We ran DFT (r2SCAN) on an Au-for-Pt substitution in PtAg2Cu3 (space group Cm) (1 in 9) and found that its substitution energy is 0.43 eV.

We ran r2SCAN+rVV10 on C6H12Cl4N2O2Sn (space group P-1) and found that its electron mass (at 3° from [101]) is 2.6 m_e, its electron mass (at 22° from [11−1]) is 4.1 m_e and its electron mass (at 17° from [1−10]) is 5.7 m_e.

When PaRuPt2 (space group P4/mmm) is calculated with DFT (r2SCAN), the nearest neighbours (Pa–Ru) is 2.83 Å and the nearest neighbours (Pt–Pt) is 2.83 Å.

When the Li2O(111)/NdBO3(011) heterojunction is calculated with r2SCAN+rVV10 with HSE06 band edges (remark: 4f levels left out), the valence offset (film less substrate) is 0.145 eV and the conduction offset (film less substrate) is 0.390 eV.